[r²SCAN] ordered Ba0.5Sr0.5RhN in #115: interband ε2 averaged over 800–2500 nm = 9.4
[r²SCAN] GaZr3N2 in P63/mmc: interband ε2 averaged over 800–2500 nm = 41
[r²SCAN] BiSbTi in #69: interband ε2 averaged over 800–2500 nm = 37
[r²SCAN] CSnTaTi in #187: interband ε2 averaged over 800–2500 nm = 34